r2SCAN meta-GGA predicts that ruthenium-99 Mössbauer spectra of Ru₄FeSc₃ (P4/mmm, tetragonal) has a mean isomer shift against Ru metal of -0.13 mm/s. HSE06 hybrid DFT gives MgPtB₂O₆ (R3̄, rhombohedral) a theoretical band gap of 4.12 eV. r²SCAN+rVV10 predicts that GaGe3Cl7 (C2/m) has an electron mass (at 3° from [101]) of 0.43 m_e, an electron mass (along b) of 0.44 m_e and an electron mass (at 20° from [10−1]) of 7.2 m_e. r²SCAN+rVV10 with HSE06 band edges predicts that a Cu antisite on the Hg site (Cu_Hg) in HgCuSeBr (Pmma, orthorhombic) (site 2f at 0.25 0.5 0.72, in equilibrium with the phases into which the crystal would decompose) has a formation energy with Fermi level in mid gap of 0.29 eV. r²SCAN+rVV10 with HSE06 band edges gives a P atom occupying a Se lattice site (P_Se) in GeAsSe (C2/m, monoclinic) a zero phonon line (hole capture at charge -1) of 0.84 eV, a relaxation energy (hole capture at charge -1) of 0.14 eV, a mean phonon energy (hole capture at charge -1) of 21 meV, a lower bound on the Huang Rhys factor (hole capture at charge -1) of 6.7, a classical barrier to nonradiative capture (hole capture at charge -1) of 0.86 eV and an emission peak if radiative (hole capture at charge -1) of 0.70 eV. r2SCAN meta-GGA gives La2Ni3Sb4 (P-4m2) a volume of 22.5 Å³/atom. r²SCAN+rVV10 gives antimony-121 Mössbauer spectra of SrSb₂F₁₂ (P1̄, triclinic) an isomer shift against InSb (Sb) of 9.85 mm/s, a quadrupole coupling (Sb) of -1.56 mm/s, a field gradient Vzz (Sb) of 3.56 ×10²¹ V/m² and a field gradient's asymmetry (Sb) of 0.61. r2SCAN meta-GGA predicts that ZnSc4N3 (P63/mmc) has a work of adhesion to sapphire(0001) by r2SCAN of 0.95 J/m² and a wetting ratio with sapphire(0001) by r2SCAN of 0.33. DFT (PBEsol) predicts that Al₂MgTe₄ (P4̄2m, tetragonal) has a bulk modulus of 32 GPa. r2SCAN meta-GGA predicts that Sn₄Rh₆Sc (P6̄m2, hexagonal) has an interband ε2 (0.5 eV) of 56, an interband ε2 (0.75 eV) of 43, an interband ε2 (1 eV) of 41, an interband ε2 (1.25 eV) of 33, an interband ε2 (1.5 eV) of 26 and an interband ε2 (2 eV) of 19. r²SCAN+rVV10 with HSE06 band edges predicts that a Mg atom occupying a Ga lattice site (Mg_Ga) in Ga₃Cu₃Te₄Se₂ (C2, monoclinic) (site 4c at 0.04 0.5 0.79, in the growth that favours it most) has a formation energy with Fermi level in mid gap of 0.27 eV. r2SCAN meta-GGA gives Al₄Zn₂Sc₃ (C2/m, monoclinic) a colour CIELAB (L*) of 75, a colour CIELAB (a*) of 2, a colour CIELAB (b*) of 6 and a colour CIELAB (C*) of 6.